| Compound | Space group | Case | Functional | Remark | Magnetic moment [μB per atom] |
|---|---|---|---|---|---|
| orthorhombic V2MnB2 | Immm | - | r2SCAN | - | 0.00 |
| triclinic Zn2In2GaAs3Te2 | P1 | - | r2SCAN+rVV10 | - | 0.00 |
| monoclinic MoAu5 | P2/m | biaxially strained by -1.6% in the (001) plane | r2SCAN | - | 0.00 |
| triclinic La27CrIr17 | P1 | - | r2SCAN | the magnetic order is undecided | 0.00 |
| TiTaFe2 | P4/mmm | - | r2SCAN | - | 0.27 |
| NaLi3Rh2O6 | C2/m | - | r2SCAN | the magnetic order is undecided | 0.17 |
| trigonal HoCuZn2O4 | P-3m1 | - | HSE06 | 4f moments left out | 0.00 |
| monoclinic Ti2Si2O7 | C2/c | - | r2SCAN+U | - | 0.00 |
| FeNi5 | P4/mmm | +1% biaxial strain in the (001) plane | r2SCAN | - | 1.05 |
| Na2UPu2Se6 | C2/m | - | r2SCAN+rVV10 | - | 1.09 |
| orthorhombic RuCo6Ni2 | Immm | - | GAM | - | 1.44 |
| orthorhombic MgCoSi2 | Cmcm | - | r2SCAN | - | 0.00 |
| CrB-type HfAl | Cmcm | - | r2SCAN | - | 0.00 |
| rhombohedral Pu2ZnPd3 | R-3m | - | HSE06 | - | 1.96 |
| tetragonal AcPaMo2O8 | I-4 | - | r2SCAN+U | - | 0.33 |
| cubic DyPtSb | F-43m | - | HSE06 | - | 1.67 |
| hexagonal titanium arsenide | P-6m2 | - | r2SCAN+SOC | - | 0.43 |
| orthorhombic nickel disulfide | Pnnm | - | r2SCAN | - | 0.00 |
| tetragonal Co5SiB2 | I4/mcm | - | r2SCAN | - | 0.68 |
| layered LiVO2 | R-3m | - | B3LYP | in its own antiferromagnetic order | 0.00 |
| monoclinic BiCo3O8 | C2/m | - | r2SCAN+U | - | 0.00 |
| trigonal In2SnO2 | P3m1 | - | r2SCAN+rVV10 | - | 0.00 |
| orthorhombic Li2B | Cmcm | - | rev-vdW-DF2 | - | 0.00 |
| orthorhombic Mn2HfMoO8 | Cmmm | - | r2SCAN | - | 0.67 |
| ScNbC2 | R-3m | - | r2SCAN | - | 0.00 |
| triclinic LiMoO(PO4) | P-1 | - | r2SCAN+U | - | 0.00 |
| orthorhombic Mg2CoNiAs2 | Ibam | - | r2SCAN | - | 0.00 |
| TlCuVCl5 | C2/c | - | r2SCAN+U+rVV10 | - | 0.25 |
| diaboleite (Pb2Cu(OH)4Cl2) | - | - | r2SCAN+U+rVV10 | - | 0.00 |
| K6TaAs4 | P63mc | - | r2SCAN+rVV10 | - | 0.09 |
| orthorhombic Zn5Ga12O2N14 | Imm2 | - | r2SCAN | - | 0.00 |
| orthorhombic V6AlSb | Amm2 | - | r2SCAN | - | 0.11 |